DFT results

[DFT-r2SCAN] gallium nitride (GaN), Si incorporated on the Ga sublattice adjacent to Zn incorporated on the Ga sublattice: minimum energy found with respect to the nearest pair for charge 0 and defect–defect distance 4.5 Å = 0.21 eV
[DFT-r2SCAN] rutile titanium dioxide [P42/mnm], oxygen divacancy (remark: sensitive to the host's soft mode; v_O–v_O(+4) may not be converged): minimum energy found with respect to the nearest pair for charge +4 and defect–defect distance 3.96 Å = 2.31 eV, minimum energy found with respect to the nearest pair for charge +4 and defect–defect distance 4.45 Å = 0.06 eV
[DFT-r2SCAN] m-hafnia, In incorporated on the Hf sublattice adjacent to N incorporated on the O sublattice: minimum energy found with respect to the nearest pair for charge -2 and defect–defect distance 4.6 Å = -0.05 eV, minimum energy found with respect to the nearest pair for charge -2 and defect–defect distance 4.92 Å = -0.08 eV
[DFT-r2SCAN] cubic carbon (C) [Fd-3m], substitutional N atom adjacent to a substitutional Si atom: minimum energy found with respect to the nearest pair for charge +1 and defect–defect distance 2.52 Å = 1.29 eV, minimum energy found with respect to the nearest pair for charge +1 and defect–defect distance 2.95 Å = 1.26 eV, minimum energy found with respect to the nearest pair for charge +1 and defect–defect distance 3.56 Å = 1.26 eV